r2SCAN predicts that PdVS2 [R-3m] has an energy above the hull (EAH) of 137 meV/atom, a cohesive energy (E<sub>coh</sub>) of 4.46 eV atom⁻¹, a DOS(E<sub>F</sub>) of 0.39 per eV per atom, an unenhanced Sommerfeld coefficient γ of 3.64 mJ/(mol K²) and a density of 5.59 g/cm3.
r2SCAN predicts that CaCo4Ga8 [I4/mmm] has an energy above the hull (EAH) of 49 meV/atom, a cohesive energy (E<sub>coh</sub>) of 3.60 eV atom⁻¹, a DOS(E<sub>F</sub>) of 0.37 per eV per atom, an unenhanced Sommerfeld coefficient γ of 11.3 mJ/(mol K²) and a density of 7.42 g/cm3.
r2SCAN gives Ti2Co3In [P-3m1] an energy above the hull (EAH) of 12 meV/atom, a cohesive energy (E<sub>coh</sub>) of 4.64 eV atom⁻¹, a DOS(E<sub>F</sub>) of 0.35 per eV per atom, an unenhanced Sommerfeld coefficient γ of 4.92 mJ/(mol K²) and a density of 7.83 g/cm3.
r2SCAN gives AuInAs<sub>2</sub> [C2/m] an energy above the hull (EAH) of 54 meV/atom, a cohesive energy (E<sub>coh</sub>) of 3.05 eV atom⁻¹, a DOS(E<sub>F</sub>) of 0.22 per eV per atom, an unenhanced Sommerfeld coefficient γ of 2.12 mJ/(mol K²), a density of 8.57 g/cm3 and a formation energy with SOC of -0.169 eV atom⁻¹.
r2SCAN gives SrAgAl<sub>2</sub> [Cmcm] an energy above the hull (EAH) of 35 meV/atom, a cohesive energy (E<sub>coh</sub>) of 3.23 eV atom⁻¹, a DOS(E<sub>F</sub>) of 0.38 per eV per atom, an unenhanced Sommerfeld coefficient γ of 3.64 mJ/(mol K²) and a density of 4.38 g/cm3.
r2SCAN gives Ba<sub>3</sub>Au<sub>4</sub>Ga<sub>2</sub> [C2/m] an energy above the hull (EAH) of 51 meV/atom, a cohesive energy (E<sub>coh</sub>) of 3.54 eV atom⁻¹, a DOS(E<sub>F</sub>) of 0.61 per eV per atom, an unenhanced Sommerfeld coefficient γ of 12.87 mJ/(mol K²), a density of 8.72 g/cm3 and a formation energy with SOC of -0.719 eV atom⁻¹.
r2SCAN predicts that Ca<sub>2</sub>Pt<sub>2</sub>In<sub>3</sub>Ge [Cm] has an energy above the hull (EAH) of 22 meV/atom, a cohesive energy (E<sub>coh</sub>) of 4.12 eV atom⁻¹, a DOS(E<sub>F</sub>) of 0.34 per eV per atom, an unenhanced Sommerfeld coefficient γ of 6.32 mJ/(mol K²), a density of 8.52 g/cm3 and a formation energy with SOC of -0.783 eV atom⁻¹.
r2SCAN+rVV10 gives Rb2AgCrSe4 [Fddd] an energy above the hull (EAH) of 96 meV/atom, a cohesive energy (E<sub>coh</sub>) of 3.22 eV atom⁻¹, a DOS(E<sub>F</sub>) of 0.43 per eV per atom, an unenhanced Sommerfeld coefficient γ of 8.08 mJ/(mol K²) and a density of 4.51 g/cm3.
r2SCAN+rVV10 predicts that La<sub>3</sub>ScSb<sub>2</sub> [Immm] has an energy above the hull (EAH) of 53 meV/atom, a cohesive energy (E<sub>coh</sub>) of 4.76 eV atom⁻¹, a DOS(E<sub>F</sub>) of 0.87 per eV per atom, an unenhanced Sommerfeld coefficient γ of 12.24 mJ/(mol K²), a density of 6.33 g/cm3 and a formation energy with SOC of -1.016 eV atom⁻¹.
r2SCAN gives Ni<sub>2</sub>RhGe [Fmmm] an energy above the hull (EAH) of 57 meV/atom, a cohesive energy (E<sub>coh</sub>) of 4.92 eV atom⁻¹, a DOS(E<sub>F</sub>) of 0.52 per eV per atom, an unenhanced Sommerfeld coefficient γ of 4.92 mJ/(mol K²) and a density of 10.02 g/cm3.
r2SCAN predicts that Ti<sub>4</sub>NiGa<sub>3</sub> [Pmm2] has an energy above the hull (EAH) of 96 meV/atom, a cohesive energy (E<sub>coh</sub>) of 4.43 eV atom⁻¹, a DOS(E<sub>F</sub>) of 0.73 per eV per atom, an unenhanced Sommerfeld coefficient γ of 13.76 mJ/(mol K²) and a density of 6.20 g/cm3.
r2SCAN gives ScB<sub>4</sub> [P4/mbm] an energy above the hull (EAH) of 24 meV/atom, a cohesive energy (E<sub>coh</sub>) of 6.29 eV atom⁻¹, a DOS(E<sub>F</sub>) of 0.11 per eV per atom, an unenhanced Sommerfeld coefficient γ of 1.30 mJ/(mol K²) and a density of 3.12 g/cm3.
r2SCAN predicts that Rh<sub>4</sub>In<sub>3</sub>Sn [I4/mmm] has an energy above the hull (EAH) of 30 meV/atom, a cohesive energy (E<sub>coh</sub>) of 4.51 eV atom⁻¹, a DOS(E<sub>F</sub>) of 0.32 per eV per atom, an unenhanced Sommerfeld coefficient γ of 6.08 mJ/(mol K²), a density of 10.99 g/cm3 and a formation energy with SOC of -0.477 eV atom⁻¹.
r2SCAN gives Hf<sub>4</sub>Ir<sub>7</sub>Ga<sub>6</sub> [Im-3m] an energy above the hull (EAH) of 48 meV/atom, a cohesive energy (E<sub>coh</sub>) of 6.21 eV atom⁻¹, a DOS(E<sub>F</sub>) of 0.74 per eV per atom, an unenhanced Sommerfeld coefficient γ of 29.6 mJ/(mol K²), a density of 15.22 g/cm3 and a formation energy with SOC of -0.779 eV atom⁻¹.
r2SCAN predicts that GdPdSb [P6<sub>3</sub>mc] has an energy above the hull (EAH) of 43 meV/atom, a cohesive energy (E<sub>coh</sub>) of 4.71 eV atom⁻¹, a DOS(E<sub>F</sub>) of 0.10 per eV per atom, an unenhanced Sommerfeld coefficient γ of 0.66 mJ/(mol K²), a density of 9.32 g/cm3 and a formation energy with SOC of -1.154 eV atom⁻¹.
r2SCAN predicts that SrCuAu<sub>4</sub>Al<sub>2</sub> [R-3m] has an energy above the hull (EAH) of 89 meV/atom, a cohesive energy (E<sub>coh</sub>) of 3.78 eV atom⁻¹, a DOS(E<sub>F</sub>) of 0.34 per eV per atom, an unenhanced Sommerfeld coefficient γ of 6.48 mJ/(mol K²), a density of 10.63 g/cm3 and a formation energy with SOC of -0.475 eV atom⁻¹.